Computed values

GFN1-xTB (tight binding) gives Be4Se3O (space group Amm2) a lowest optical phonon at the zone centre (negative if imaginary) of -299.8 cm⁻¹.
r²SCAN gives BaSrHg2Sb2 (space group P-3m1) (at 2 GPa) a calculated band gap of 0.00 eV.
PBEsol+D3(BJ) predicts that a (0 1 0)-oriented surface of GaBiSe3 (space group P2_1/m) (15.6 Å film) (remark: doubtful: the cells may differ in a second way, such as a distortion that only some of them made, so their differences needn't come from the stated change) has a surface ionization energy of 5.24 eV.
r²SCAN gives ordered Nb2Sn0.5Si0.5C (space group P-6m2) a formation energy of -0.54 eV/atom.